Computed values

orthorhombic Sc2Ga3AlN6(010) surface (#65), 12.8 Å thick layer by sX-LDA -> calculated direct band gap 1.259 eV